DFT results

When Pt₅Cu₂Al₇ (space group Cmmm, orthorhombic) (with the lattice vectors of Ni₅Cu₂Al₇) is calculated with BEEF-vdW, the calculated band gap is 0.00 eV.
We ran r2SCAN on Nd2O3 (space group Ia-3) and found that its vibrational free energy (50 K) is 52 meV/atom, its vibrational free energy (100 K) is 50 meV/atom, its vibrational free energy (200 K) is 39 meV/atom, its vibrational free energy (298 K) is 18 meV/atom, its vibrational free energy (600 K) is -82 meV/atom and its vibrational free energy (1000 K) is -273 meV/atom.
We ran r2SCAN on SrCO3 (space group P21/m) and found that its rms displacement at 298 K (O, a) is 0.112 Å, its rms displacement at 298 K (O, b) is 0.107 Å and its rms displacement at 298 K (O, c) is 0.143 Å.
We ran r2SCAN on Sc₃NiPt₂In₃ (space group P6̄2m, hexagonal) and found that its unscreened plasma energy of free electrons is 3.91 eV, its least unscreened plasma energy over polarisations is 3.00 eV, its lowest plasmon is 12.95 eV, its sunlight absorbed by an opaque piece is 44 %, its daylight through a 10 nm film is 22 % and its width of hyperbolic range is 0.00 eV.
When a substitutional Mo impurity at the In site paired with an interstitial F atom (Mo_In–Fᵢ) in cubic indium sesquioxide is calculated with HSE06 (remark: Mo_In–F_i(+2) is lower with its parts further apart), the transition level above valence band (+2/+1) is 1.84 eV and the transition level below conduction band (+2/+1) is 0.76 eV.
When I-copper tungsten sulfide (space group I4̄2m, tetragonal) is calculated with r2SCAN + SOC, the undoped conductivity over relaxation time (900 K) is 0.00056 ×10¹⁸ per Ω m s.
When hafnium tin carbide MAX phase is calculated with r2SCAN, the superconducting gap is 0.063 meV, the London penetration depth is 44 nm, the coherence length is 1600 nm, the Sommerfeld coefficient with phonon enhancement is 5.2 mJ/(K² mol of formula units), the states of both spins at Fermi level is 0.39 per eV per atom and the plasma energy is 5.3 eV.
We ran HSE06 on K₂InTiCl₆ (space group P1̄, triclinic) and found that its calculated band gap is 2.59 eV.
We ran r2SCAN with HSE06 band edges on Sm on Hg's site in CuHg2AlS4 (space group I-4) (site 2c at 0 0.5 0.25) (remark: 4f levels left out) and found that its transition level above valence band (+1/0) is 1.33 eV and its transition level below conduction band (+1/0) is 0.01 eV.
We ran SevenNet-0 (machine-learned potential) on Y₂Ni₂Te (space group P6̄m2, hexagonal) (-2% isotropic strain within the (0001) plane) and found that its lowest optical phonon at the zone centre (negative if imaginary) is 84.34 cm⁻¹.
We ran r2SCAN+U+rVV10 on KAg₂MnCl₈ (space group P1̄, triclinic) and found that its distance to the next valence band of its spin is 0.11 eV.
When a substitutional W impurity at the vanadium site (W_V) in vanadium oxyphosphate (space group P4/n, tetragonal) is calculated with r2SCAN+rVV10 with HSE06 band edges (remark: further charges may be stable), the zero phonon line (hole capture at charge 0) is 2.09 eV, the relaxation energy (hole capture at charge 0) is 0.66 eV, the mean phonon energy (hole capture at charge 0) is 111 meV, the lower bound on the Huang Rhys factor (hole capture at charge 0) is 6.0, the classical barrier to nonradiative capture (hole capture at charge 0) is 0.77 eV and the emission peak if radiative (hole capture at charge 0) is 1.43 eV.